| Crystal | Symmetry | Theory | States at the Fermi level [per eV per atom] |
|---|---|---|---|
| L12 YAl₃ | - | r2SCAN | 0.27 |
| Cs3Pb2NpSe6 | C2/m | r2SCAN+rVV10 | 0.30 |
| trigonal Nb₃C₂ | P3̄m1 | r2SCAN | 0.35 |
| La5GeS4 | I4/m | r2SCAN+rVV10 | 0.44 |
| cubic Ce₄Sb₃ | I4̄3d | r2SCAN+rVV10 | 0.45 |
| hexagonal Pt₂HfGa | P6₃/mmc | r2SCAN | 0.41 |
| monoclinic CrNb₂Te₄ | C2/m | r2SCAN | 0.30 |
| tetragonal ordered Hf₀.₅Ti₀.₅Bi₂ | I422 | r2SCAN+rVV10 | 0.36 |
| HfTi2NiPd3As4 | Pm | r2SCAN | 0.16 |
| ThNiSi | I41md | r2SCAN | 0.76 |
| BaSrInSn | Amm2 | r2SCAN | 0.42 |
| orthorhombic ScPd₈Te₂ | Immm | r2SCAN | 0.59 |